First-principles data

Crystal; Space group; Theory; Remark; Result
InIr2Ca2; Immm; PET-OMAD-S (machine-learned potential); -; "volume of the conventional unit cell 215.8 Å³; number of formula units Z 2"
Pt4Pd2Rh3; C2/m; r²SCAN; -; conventional cell volume (18 atoms) 266.4 Å³
ZrMg3Li2O6; C2/m; HSE06; -; "cell volume 459.4 Å³; number of formula units Z 4"
VScTe10; Amm2; PBE+D3(BJ); -; "cell volume (24 atoms) 737.4 Å³; volume per atom 30.72 Å³"
TiAlCsO4; F-43m; r2SCANh; -; cell volume (Z = 4) 548.2 Å³
AuNiRh2Mg4; R-3m; PBEsol; -; unit cell volume (hexagonal axes, Z = 3) 356.0 Å³
ZnMg2CdTe4; Pmm2; PET-OMat-S (machine-learned potential); -; volume of the conventional unit cell (8 atoms) 269.4 Å³
GaInNAs; Cm; LDA; -; "volume of the unit cell 470.2 Å³; number of formula units Z 6; volume per atom 19.59 Å³"
Zn6Ba2Ge3; P-62m; r²SCAN; -; "cell volume 236.1 Å³; number of atoms in the cell 11"
Ta7IrHf4Ba6Tl6O36; P3m1; r²SCAN; -; "unit cell volume 823.8 Å³; number of formula units Z 1"
MgSnN2; Pna21; r2SCANh; -; unit-cell volume (Z = 4) 221.0 Å³
icosahedral boron arsenide (B6As); -; LDA; -; "unit cell volume (hexagonal axes, Z = 6) 375.4 Å³; volume per atom 8.939 Å³"
Al3SbPAs; P3m1; PET-OMAD-S+D3(BJ) (machine-learned potential); -; "cell volume (6 atoms) 139.3 Å³; volume per atom 23.22 Å³"
beta-BeI2; -; BLYP; it relaxed far from the starting structure; cell volume (Z = 32) 4301 Å³
Zr2P; P-62m; r²SCAN; -; "unit cell volume 167.8 Å³; number of formula units Z 3; volume per atom 18.65 Å³"
Mn2P; I4/mcm; LDA; -; "unit cell volume (Z = 4) 122.6 Å³; volume per atom 10.21 Å³"